Simulation summary

Within r2SCAN, Zn3BeS4 in Pmn21 is found to have a unit cell volume (16 atoms) of 290.6 Å³. Within r2SCAN, BaInSi2Ge in Imm2 is found to have a unit cell volume (Z = 2) of 246.9 Å³. Ni2CuAl in Pmmm was studied in PBEsol, where its unit cell volume (Z = 1) equals 44.90 Å³. TaCoIr in P63/mmc was studied in PBEsol, where its unit cell volume (6 atoms) equals 81.84 Å³ and its volume per atom equals 13.64 Å³. SiSn in I-4m2 was studied in LDA, where its unit cell volume equals 82.40 Å³ and its number of formula units Z equals 2. OsBeB3 in R3m was studied in PBE, where its unit cell volume (hexagonal axes, 15 atoms) equals 128.4 Å³ and its volume per atom equals 8.560 Å³. Within r2SCAN+rVV10, Fe2Ni9Si in P4/mmm is found to have a unit cell volume of 127.3 Å³ and a number of atoms in the cell of 12. Within HSE06, Ba2Cu2ZrSe5 in C2/m is found to have a unit cell volume of 506.6 Å³ and a number of atoms in the cell of 20.